DFT (PBEsol) predicts that Ca2Rh3As [R-3m] (+1% biaxial strain in the (0001) plane) has a minimum optical phonon frequency ω_min at the Γ point (imaginary modes negative) of 95.97 cm-1.